DFT results

| crystal | space group | functional | result |
|---|---|---|---|
| MnFe3(PO4)4 | Pm | r2SCAN+U | electron mass (along b) 0.99 m_e; electron mass (along a) 8.3 m_e |
| Ag2ZrF8 | P-3m1 | r2SCAN | electron mass (in the ab plane) 28 m_e; electron mass (along c) 0.37 m_e |